Simulation summary

Q: What does G0W0@r²SCAN (with r²SCAN's spin-orbit coupling added) give for lead hafnate (PbHfO3) (space group R3c)?
A: The minimum vertical band gap from one-shot GW with spin-orbit coupling is 4.23 eV and the smallest vertical gap minus band gap by single-shot GW including spin-orbit effects is 0.00 eV.

Task: estimate the G0W0@r²SCAN (with r²SCAN's spin-orbit coupling added) result for Mg3N4W (space group Pmn21).
Answer: minimum vertical band gap from one-shot GW with spin-orbit coupling 5.39 eV and smallest vertical gap minus band gap by single-shot GW including spin-orbit effects 0.21 eV

Task: estimate the G0W0@r²SCAN (with r²SCAN's spin-orbit coupling added) result for stibnite antimony(III) sulfide.
Answer: minimum vertical band gap from one-shot GW with spin-orbit coupling 1.93 eV and smallest vertical gap minus band gap by single-shot GW including spin-orbit effects 0.07 eV

Task: estimate the G0W0@r²SCAN (with r²SCAN's spin-orbit coupling added) result for Mg2SeTe (space group R3m).
Answer: minimum vertical band gap from one-shot GW with spin-orbit coupling 3.28 eV and smallest vertical gap minus band gap by single-shot GW including spin-orbit effects 0.00 eV

Q: What does G0W0@r²SCAN (with r²SCAN's spin-orbit coupling added) give for Ag2HgSnTe3S (space group Cm)?
A: The minimum vertical band gap from one-shot GW with spin-orbit coupling is 0.31 eV and the smallest vertical gap minus band gap by single-shot GW including spin-orbit effects is 0.03 eV.

Task: estimate the G0W0@r²SCAN (with r²SCAN's spin-orbit coupling added) result for As2GaK2Na (space group Ibam).
Answer: minimum vertical band gap from one-shot GW with spin-orbit coupling 1.99 eV and smallest vertical gap minus band gap by single-shot GW including spin-orbit effects 0.00 eV

Q: What does G0W0@r²SCAN (with r²SCAN's spin-orbit coupling added) give for Ga2SiTe (space group I-42d)?
A: The minimum vertical band gap from one-shot GW with spin-orbit coupling is 1.56 eV and the smallest vertical gap minus band gap by single-shot GW including spin-orbit effects is 0.13 eV.

Task: estimate the G0W0@r²SCAN (with r²SCAN's spin-orbit coupling added) result for HIRb2Se (space group P21/m).
Answer: minimum vertical band gap from one-shot GW with spin-orbit coupling 5.49 eV and smallest vertical gap minus band gap by single-shot GW including spin-orbit effects 0.00 eV

Task: estimate the G0W0@r²SCAN (with r²SCAN's spin-orbit coupling added) result for TlLa2VMo2O12 (space group P-1).
Answer: minimum vertical band gap from one-shot GW with spin-orbit coupling 4.61 eV and smallest vertical gap minus band gap by single-shot GW including spin-orbit effects 0.06 eV